AuLuGe (P6$_3$mc, #186), uniaxially strained by -1% along [1$\bar{1}$00]
functional: DFT (PBEsol)
calculated band gap: 0.00 eV

ThSiH2 (P3m1)
functional: r2SCAN meta-GGA
density: 7.32 g/cm³
energy above competing phases: 238 meV/atom
cohesive energy: 4.16 eV/atom
states at Fermi level: 0.18 per eV per atom

HfCoCuSi2 (I-4m2), on the lattice of HfRhCuSi2
functional: r2SCAN meta-GGA
remark: without LO-TO splitting
highest zone-center phonon: 444 cm⁻¹

iridium tetrafluoride (IrF$_4$) (Fdd2, #43)
functional: DFT (PBEsol)
magnetic moment: 0.20 μB per atom

PdNb$_2$S$_4$ (R$\bar{3}$m, #166), (0001) slab
functional: r2SCAN+rVV10
work function: 5.97 eV

ZrAg$_2$MgSe$_4$ (I$\bar{4}$, #82)
functional: HSE12s
electron effective mass: 0.78 electron masses

PbO2 (I41/amd)
functional: r2SCAN meta-GGA
formation energy: -0.89 eV per atom
measured: PbO2 (P42/mnm): formation enthalpy -270.06 kJ/mol (298 K)

HfMgSiO$_5$ (Cc, #9), under an applied pressure of 4 GPa
functional: r2SCAN meta-GGA
calculated band gap: 5.20 eV

L12 Ni$_3$Pt (Pm$\bar{3}$m, #221), under biaxial strain of +2% in the (110) plane, other dimensions fixed
functional: r2SCAN meta-GGA
magnetic moment: 0.73 μB per atom
measured: unstrained Ni3Pt (Cu3Au type, Pm-3m): saturation moment per atom 0.415 μB (0 K, ordered state)

CeS3 (Cmcm)
functional: r2SCAN+rVV10
hole mass (along a): 1.5 m_e
hole mass (along c): 2.5 m_e
hole mass (along b): 38 m_e

PtPd$_4$W (P2/m, #10)
functional: r2SCAN meta-GGA
nearest neighbours (W–Pd): 2.70 Å
nearest neighbours (Pd–Pt): 2.73 Å

K$_3$SeO$_4$F (I4/mcm, #140), mobile electrons
functional: r2SCAN+SOC
Seebeck coefficient at 600 K (doping 1e+18 per cm³): -530 μV/K
Seebeck coefficient at 600 K (doping 1e+19 per cm³): -333 μV/K
Seebeck coefficient at 600 K (doping 1e+20 per cm³): -152 μV/K
Seebeck coefficient at 600 K (doping 1e+21 per cm³): -41 μV/K

CaAgGe (Pnma)
functional: r2SCAN meta-GGA
shear modulus: 36.3 GPa
Young's modulus: 91.4 GPa
Poisson ratio: 0.26
density: 5.70 g/cm³
hydrostatic bulk modulus: 61.4 GPa
universal anisotropy index: 0.29

rocksalt rubidium chloride, cell and ions relaxed in r2SCAN+rVV10
functional: G₀W₀@r2SCAN
calculated band gap: 8.32 eV
measured: band gap 8.2 eV (NaCl type)

Heusler GaMnCo$_2$ (Fm$\bar{3}$m, #225), j: 0.35, double counting: fixed, bands: r2scan, kelvin: 600
functional: r2SCAN+DMFT at 600 K with J = 0.35 eV and a fixed double counting, paramagnetic, with an assumed rate for phonons
paramagnet's resistivity at 600 K by DMFT: 121 μΩ cm
paramagnet's Seebeck coefficient at 600 K by DMFT: -21 μV/K

Ca$_5$B$_3$O$_9$F (Cm, #8), uniaxially strained by -1.5% along [010]
functional: DFT (PBEsol)
lowest optical phonon at the zone centre (negative if imaginary): 32.85 cm⁻¹
mean electronic relative permittivity: 2.994
long-wavelength refractive index (mean over directions): 1.730

Ba$_2$Li$_2$SbP (P$\bar{6}$m2, #187)
functional: r2SCAN+rVV10
quadrupole coupling size (Sb): 69.9 MHz
highest NQR line (Sb): 21.0 MHz
field gradient Vzz (P): -0.62 ×10²¹ V/m²
field gradient's asymmetry (P): 0.00

Pb4SSeTe2 (R-3m, No. 166)
functional: DFT-LDA
lowest optical phonon at the zone centre (negative if imaginary): 27.47 cm⁻¹

PtPdCa$_2$Ge$_4$ (Amm2, #38)
functional: r2SCAN meta-GGA
states at Fermi level with spin-orbit coupling: 0.29 per eV per atom

PdNiAg$_2$O$_4$ (P2/m, #10), at T = 600 K
functional: r2SCAN+U
frequency below which heat is carried in 100 nm grains (50%): 132 cm-1
frequency below which heat is carried in 100 nm grains (90%): 252 cm-1

Co$_5$Y$_2$P$_2$ (P4/mmm, #123)
functional: DFT (PBEsol)
magnetic moment: 0.06 μB per atom

Ga$_2$In$_2$Ag (Ibam, #72)
functional: r2SCAN meta-GGA
states at the Fermi level per eV per atom of its element (Ag 4d): 0.052
states at the Fermi level per eV per atom of its element (In 5s): 0.055
states at the Fermi level per eV per atom of its element (In 5p): 0.29
states at the Fermi level per eV per atom of its element (Ga 4s): 0.060
states at the Fermi level per eV per atom of its element (Ga 4p): 0.38

Pd$_3$SrO$_4$ (Pm$\bar{3}$n, #223)
functional: r2SCAN meta-GGA
formation energy: -1.31 eV per atom

PtNi$_9$Ti$_2$ (P4/mmm, #123)
functional: r2SCAN meta-GGA
Curie Weiss temperature: 89 K

Ti2Nb3Pd (P-1)
functional: r2SCAN meta-GGA
plasma frequency: 3.24 eV
rms Fermi velocity: 2.80 ×10⁵ m/s
resistivity times mean free path: 14.4 ×10⁻¹⁶ Ω m²
lowest plasma frequency: 2.60 eV
highest plasma frequency: 3.60 eV
resistivity times mean free path along best axis: 12.2 ×10⁻¹⁶ Ω m²

Cr3Si (Pm-3n)
functional: r2SCAN meta-GGA
bulk modulus: 147 GPa

Pd$_8$Ge$_2$Te (C2/m, #12)
functional: r2SCAN meta-GGA
electrons per atom (filled shells, Te 5s): 1.7
band centre from the Fermi level (filled shells, Te 5s): -12.64 eV
electrons per atom (filled shells, Te 5p): 4.0
band centre from the Fermi level (filled shells, Te 5p): -4.93 eV

Cu$_2$Pt$_5$Mn (I4/mmm, #139)
functional: r2SCAN meta-GGA
plasma frequency: 4.56 eV
rms Fermi velocity: 4.44 ×10⁵ m/s
resistivity times mean free path: 13.0 ×10⁻¹⁶ Ω m²
lowest plasma frequency: 3.79 eV
highest plasma frequency: 4.90 eV
resistivity times mean free path along best axis: 11.1 ×10⁻¹⁶ Ω m²

PuCuAgS$_3$ (P$\bar{1}$, #2)
functional: r2SCAN meta-GGA
states at Fermi level with spin-orbit coupling: 0.37 per eV per atom

HfBaGe$_2$O$_7$ (C2, #5)
functional: r2SCAN meta-GGA
mean on site force constant (Ba): 148 N/m
mean on site force constant (Hf): 363 N/m
mean on site force constant (Ge): 566 N/m
mean on site force constant (O): 247 N/m

half-Heusler HfIrAs (F-43m)
functional: r2SCAN meta-GGA
electrons per atom (filled shells, Hf 5d): 2.9
band centre from the Fermi level (filled shells, Hf 5d): -2.69 eV
electrons per atom (filled shells, Ir 5d): 8.0
band centre from the Fermi level (filled shells, Ir 5d): -3.04 eV
electrons per atom (filled shells, As 4s): 1.6
band centre from the Fermi level (filled shells, As 4s): -11.83 eV

In$_2$MnTeO$_8$ (Cmmm, #65)
functional: r2SCAN+U and HSE06
highest polar longitudinal frequency: 839 cm-1